DFT results

| Formula | Space group | Case | Functional | Remark | Result |
|---|---|---|---|---|---|
| Ru (10-11) [P63/mmc] with a Zr (0001) [P63/mmc] overlayer, coincidence cell 3 | - | - | r²SCAN+rVV10 | - | work of separation 5.42 J/m²; shortest distance across 2.44 Å; contact potential -0.625 eV |
| Tl4Mg2Na5 | P2/m | - | r2SCAN | - | mean Bader charge (Na) 0.74 e; mean Bader charge (Mg) 1.22 e; mean Bader charge (Tl) -1.53 e |
| AlLaCa | P63/mmc | - | r2SCAN | - | energy of formation -0.33 eV per atom |
| In2PtPd3 | Cmmm | - | r2SCAN | - | bulk modulus 156 GPa |
| MgMn5TiP6O24 | P1 | - | r²SCAN+U | - | hole mass (at 10° from b) 6.8 m_e; hole mass (at 15° from [1−11]) 18 m_e; hole mass (at 16° from the normal to the bc plane) 48 m_e |
| Ga4GeSb2Se | I-42m | holes | r²SCAN with spin–orbit coupling | The undoped crystal's own electrons and holes change the coefficient by 10 μV/K or more up to 10¹⁹ per cm³ at 600 K and up to 10¹⁹ at 900 K, and the second set's often at heavier doping and lower temperature too. Those values, of which some even have their sign reversed, hang on the gap, and on giving electrons and holes the same relaxation time. r2SCAN usually makes a gap too narrow. HSE06 gives these bands a gap of 0.58 eV | Seebeck coefficient at 900 K (doping 1e+18 per cm³) -104 μV/K; Seebeck coefficient at 900 K (doping 1e+19 per cm³) 93 μV/K; Seebeck coefficient at 900 K (doping 1e+20 per cm³) 222 μV/K; Seebeck coefficient at 900 K (doping 1e+21 per cm³) 99 μV/K |
| InBiO3 | Pna21 | In on the Bi site, in the growth that favours it most | r²SCAN with HSE06 band edges | further charges may be stable | formation energy with Fermi level in mid gap 0.84 eV |
| Si0.76B0.24O0.752N0.752 glass | - | - | r²SCAN+rVV10 | a learned potential made the glass | longitudinal speed of sound 8.27 km/s; transverse speed of sound 4.76 km/s |
| Al16HgBa7O32 | P1 | - | r2SCAN | - | bulk modulus 85 GPa |
| Al2Ga3P3S3 | Pmm2 | - | r2SCAN | - | elastic constant (C44) 35.9 GPa; elastic constant (C55) 51.4 GPa; elastic constant (C66) 17.1 GPa |
| Ti2Ba17Cs2O20 | P4mm | - | r²SCAN+rVV10 | - | energy of formation -2.76 eV per atom |
| Ti3S4 | P63/m | - | r2SCAN | - | volume 18.9 Å³ per atom |
| CaB2O4-I | - | - | r²SCAN0 | - | static permittivity 6.9 |
| SrTcCl6 | R-3 | - | r²SCAN with spin–orbit coupling | - | magnetic anisotropy constant -0.086 MJ/m³; magnetic anisotropy energy -0.11 meV per magnetic atom |
| In3Ir | P42/mnm | - | r2SCAN | - | electrons per atom (filled shells, Ir 5d) 8.1; band centre from the Fermi level (filled shells, Ir 5d) -3.37 eV; electrons per atom (filled shells, In 5s) 1.1; band centre from the Fermi level (filled shells, In 5s) -6.23 eV; electrons per atom (filled shells, In 5p) 1.9; band centre from the Fermi level (filled shells, In 5p) -4.03 eV |
| Ga2Ba4O7 | P21/c | native Ba interstitial | r²SCAN with HSE06 band edges | further charges may be stable | transition level above valence band (+2/0) 4.00 eV; transition level below conduction band (+2/0) 1.04 eV |
| Co2TlRbBr8 | P-1 | - | HSE06 | - | sizes of the largest moments within atomic spheres (Co) 2.86 μB; sizes of the largest moments within atomic spheres (Br) 0.17 μB |
| ZrY2Se5 | Cmcm | - | r²SCAN+rVV10 shifted to the HSE06 gap | - | computed onset above band gap 0.31 eV; onset of direct absorption at 10 per μm 2.48 eV; direct absorption at 589 nm 0.71 per μm; efficiency of an ideal solar cell 0.5 μm thick by direct absorption 16.9 % |
| AgHg2BSe4 | I-4 | electrons | r²SCAN with spin–orbit coupling | The undoped crystal's own electrons and holes change the coefficient by 10 μV/K or more up to 10¹⁸ per cm³ at 600 K and up to 10¹⁹ at 900 K, and the second set's often at heavier doping and lower temperature too. Those values hang on the gap, and on giving electrons and holes the same relaxation time. r2SCAN usually makes a gap too narrow. HSE06 gives these bands a gap of 0.59 eV | Seebeck coefficient at 900 K (doping 1e+18 per cm³) -88 μV/K; Seebeck coefficient at 900 K (doping 1e+19 per cm³) -109 μV/K |
| Sn2Ag3Si3P6 | I-43m | substitutional S on the P site | r²SCAN with HSE06 band edges | - | unpaired electrons (charge +1) 0.00; unpaired electrons (charge 0) 1; unpaired electrons (charge -1) 0.00 |
| CuAsBrCl6 | P1 | - | r²SCAN+U+rVV10 | - | quadrupole coupling size (As) 122 MHz; highest NQR line (As) 64.6 MHz; field gradient Vzz (Br) 130 ×10²¹ V/m²; field gradient's asymmetry (Br) 0.01; quadrupole coupling size (Br) 968 MHz; highest NQR line (Br) 484 MHz |
| Ni2B | I4/mcm | - | r2SCAN | - | plasma energy 5.1 eV; root mean square Fermi speed 0.38 ×10⁶ m/s; states of both spins at Fermi level 0.57 per eV per atom; electron phonon coupling lambda 0.21; transport electron phonon coupling 0.21; phonon energy below which half of the transport coupling lies 25 meV |
| PtPd2Ca3 | Cmmm | - | r2SCAN | - | reflectance (450 nm) 50 %; reflectance (550 nm) 68 %; reflectance (633 nm) 73 %; reflectance (650 nm) 73 % |
| OsZrK2O6 | Fm-3m | - | r2SCAN | - | states at Fermi level with spin-orbit coupling 0.31 per eV per atom; cohesive energy with spin-orbit coupling 5.45 eV/atom |
| ZnBa2Ge2O7 | P-421m | (110)-oriented surface, terminated by Ba over 2 O, from the bulk band edges | HSE06 | - | surface ionization energy 5.86 eV |
| PtV2Ti | P42/mmc | - | r2SCAN | - | energy of formation -0.56 eV per atom |
| NiMgCaGe2 | I-4m2 | - | r2SCAN | - | nearest neighbours (Ge–Ge) 2.47 Å; nearest neighbours (Mg–Ge) 2.55 Å; nearest neighbours (Ni–Ge) 2.55 Å; nearest neighbours (Ca–Ge) 3.16 Å |
| Sr2Zn2O2SeS | P3m1 | F on Se's site | r²SCAN with HSE06 band edges | further charges may be stable | transition level above valence band (+1/-1) 2.18 eV; transition level below conduction band (+1/-1) 0.92 eV |
| FeAgNaBr5 | C2/c | - | r²SCAN+U+rVV10 | - | volume 29.8 Å³ per atom |
| Fe4MnTa | F-43m | - | r2SCAN | - | wavelength (dip in reflectance) 720 nm; reflectance (dip in reflectance) 58 % |
| Ag2SiP2 | I-42d | - | r²SCAN with spin–orbit coupling | The undoped crystal's own electrons and holes change the coefficient by 10 μV/K or more up to 10¹⁸ per cm³ at 600 K and up to 10¹⁹ at 900 K, and the second set's often at heavier doping and lower temperature too. Those values, of which some even have their sign reversed, hang on the gap, and on giving electrons and holes the same relaxation time. r2SCAN usually makes a gap too narrow. HSE06 gives these bands a gap of 0.62 eV | undoped conductivity over relaxation time (a, 300 K) 0.0014 ×10¹⁸ per Ω m s; undoped conductivity over relaxation time (a, 600 K) 0.11 ×10¹⁸ per Ω m s; undoped conductivity over relaxation time (a, 900 K) 0.60 ×10¹⁸ per Ω m s; undoped conductivity over relaxation time (c, 300 K) 0.0011 ×10¹⁸ per Ω m s; undoped conductivity over relaxation time (c, 600 K) 0.080 ×10¹⁸ per Ω m s; undoped conductivity over relaxation time (c, 900 K) 0.41 ×10¹⁸ per Ω m s |
| RbLuS2 (0001) [R-3m] with a KYS2 (0001) [R-3m] overlayer, coincidence cell 3 | - | - | r²SCAN+rVV10 | - | work of separation 1.38 J/m²; shortest distance across 3.20 Å; interface dipole 0.260 eV |